Simulation summary

## BaCu2O4 (Cmmm)
SCAN results
magnetic moment: 0.00 μB/formula unit

## Ti2PTe2 (R-3m)
optB86b-vdW results
total spin moment: 0.00 μB per formula unit

## Cu3Os4O12 (Im-3)
r2SCAN+U results
total magnetic moment: 0.00 μB/formula unit

## GeV4C4Sn (Imm2)
PBEsol results
remark: another spin order may be lower
magnetic moment: 2.12 μB/formula unit

## BaNd2NiO5 (Immm)
PBE results
remark: 4f moments left out
total spin moment per formula unit: 0.00 μB

## ScZr3N4 (Pm-3m)
r2SCAN results
net magnetic moment: 0.00 μB per formula unit

## ScMnP (Pnma)
r2SCAN results
net magnetic moment: 2.98 μB per formula unit

## Ru2FeSn (Fm-3m)
AM05 results
net moment: 4.05 μB/formula unit

## Ni2FeCl7 (P-1)
r2SCAN+rVV10 results
total spin moment per formula unit: 1.0 μB

## PbSnS2 (Pmc21)
r2SCAN+rVV10 results
total magnetic moment: 0.00 μB/formula unit

## La4PdNiO8 (C2/m)
HSE06 results
remark: not the ground state
total magnetic moment per formula unit: 2.00 μB

## LiBa2Fe2N3 (C2/c)
r2SCAN results
total magnetic moment: 0.00 μB per formula unit

## Ca2HfZrSb2 (P-4m2)
r2SCAN results
total magnetic moment per formula unit: 0.00 μB

## Ir5Co (P-62m)
PBEsol results
remark: not the ground state; doubtful
total spin moment: 1.70 μB per formula unit

## PdFeCo (I4mm)
PBE results
remark: another spin order may be lower
magnetic moment: 4.95 μB per formula unit

## IrTl2PO8 (Cmmm)
LAK results
remark: another spin order may be lower
net moment: 1.8 μB/formula unit